DFT results

We ran r2SCAN on tetragonal BaTlIn₂Pb [I4̄m2] and found that its calculated band-gap energy is 0.0 eV.
When H in Rh with 1000 ppm Ti at 145 °C is calculated with LDA, the energy barrier to migration is 0.557 eV, the trap binding energy is 0.0336 eV, the log10 of the effective diffusion coefficient in m² s⁻¹ is -13.05 and the log₁₀[Φ/(mol m⁻¹ s⁻¹ Pa^(−1/2))] is -12.90.
When monoclinic CaGa₂SiO₆ [C2] is calculated with r2SCAN, averaged at 300 K, the average hole effective mass is 6.18 mₑ.
We ran r2SCAN on orthorhombic Dy₂Pd₃Ga₅ [Ibam] and found that its density ρ is 9.10 g/cc, its E_compound − E_competing phases is 1 meV per atom and its DOS at the Fermi level is 0.44 per eV per atom.
In the lab, CuGaSe2 (I-42d) shows a cohesive energy of 3.456 eV per atom (mass spectrometry). In the lab, CuGaSe2 (chalcopyrite, I-42d) shows a density of 5.56 g/cm³. When CuAu-ordered CGSe is calculated with r2SCAN, the density ρ is 5.55 g/cc and the cohesive energy Ec is 3.51 eV/atom.
We ran PBEsol on tetragonal CaCuO₂ [P4/mmm] (+1% biaxial strain in the (100) plane) and found that its total EPC strength λ is 0.115 and its electron MFP at 300 K is 29.03 nm.
We ran PBEsol on tetragonal TiAlN₂ [P4̄m2] (remark: without LO-TO splitting) and found that its highest optical phonon frequency at Γ is 658 cm^-1.
We ran r2SCAN on tetragonal SrMgBi₂ [P4/nmm] and found that its magnetic moment per atom is 0.0 Bohr magnetons per atom.